Calculated properties

r2SCAN+U+rVV10 run on BaHgMnCl4 (P21/m) finished: energy above hull = 145 meV/atom, density = 4.27 g/cm³, formation energy with spin-orbit coupling = -1.810 eV/atom
r2SCAN+U+rVV10 run on CrTa2F12 (P-1) finished: energy above hull = 0.0 meV/atom, density = 5.24 g/cm³, formation energy with spin-orbit coupling = -3.333 eV/atom
r2SCAN+U run on AgCuPtF6 (P42nm) finished: energy above hull = 121 meV/atom, density = 6.29 g/cm³, formation energy with spin-orbit coupling = -1.469 eV/atom
r2SCAN+rVV10 run on K4In2S5 (P-1) finished: energy above hull = 3 meV/atom, cohesive energy = 3.45 eV/atom, density = 2.88 g/cm³
r2SCAN+U run on Ac2NiScO6 (C2/m) finished: energy above hull = 36 meV/atom, density = 8.45 g/cm³, formation energy with spin-orbit coupling = -3.156 eV/atom
r2SCAN+rVV10 run on KHgBrF2 (P21/m) finished: energy above hull = 32 meV/atom, cohesive energy = 2.82 eV/atom, density = 5.27 g/cm³, formation energy with spin-orbit coupling = -1.830 eV/atom
r2SCAN+rVV10 run on aluminium arsenite (R-3) finished: energy above hull = 1 meV/atom, cohesive energy = 5.41 eV/atom, density = 4.04 g/cm³
r2SCAN+rVV10 run on CsK2AgS2 (Pnnm) finished: energy above hull = 0.0 meV/atom, cohesive energy = 3.04 eV/atom, density = 3.39 g/cm³